First-principles data

Cs2PoSe (Pnma)
functional: r2SCAN+rVV10
average Bader volume of Cs: 40.1 Å^3
average Bader volume of Po: 53.2 Å^3
average Bader volume of Se: 38.4 Å^3

FeZrCl6 (C2/c)
functional: r2SCAN+U+rVV10
net magnetic moment of the monolayer: 4 μB per formula unit
layer height h from lowest to highest nucleus: 2.90 Å
centre-to-centre layer separation in the crystal: 5.85 Å
shortest interlayer contact distance d_min: 3.64 Å

LaGaO3 (Pm-3m)
functional: r²SCAN
highest longitudinal-optic (LO) polar mode frequency: 716 1/cm

orthorhombic Fe3O4(101) (#74), a half layer of Fe termination above Fe and 4 O
functional: r²SCAN
γ_surf: 1.3 J m⁻²

tetragonal Lu5Si3O (#140)
functional: r²SCAN
bare plasma frequency ω_pl: 2.17 eV
RMS Fermi velocity: 2.75 ×10⁵ m/s
ρ_0 × λ: 35.1 ×10⁻¹⁶ Ω m²
smallest intraband plasma frequency: 1.61 eV
ω_p,max: 2.40 eV
ρ_0λ along the best axis: 30.8 ×10⁻¹⁶ Ω m²

MoO(PO4) (Cc), temperature: 300
functional: PBEsol
four-phonon scattering fraction for heat-carrying phonons at room temperature (BTE, PBEsol): 23.2 %
MFP above which phonons contribute half of κ_L at room temperature from the Boltzmann transport equation with PBEsol: 18.1 nm

monoclinic Ti2Sc2O7 (#12), temperature: 300 K
functional: r²SCAN
lattice thermal conductivity along the a axis within a single 100 nm grain: 5.4 W/m·K
phonon thermal conductivity in the b direction inside one 100 nm grain: 4.3 W/m·K
lattice contribution to the thermal conductivity along c within one grain of size 100 nm: 4.3 W/m·K

Rb3Pd2O6 (R-3)
functional: r²SCAN
bare plasma frequency ω_pl: 0.84 eV
RMS Fermi velocity: 1.44 ×10⁵ m/s
ρ_0 × λ: 110 ×10⁻¹⁶ Ω m²
smallest intraband plasma frequency: 0.15 eV
ω_p,max: 1.43 eV
ρ_0λ along the best axis: 38.1 ×10⁻¹⁶ Ω m²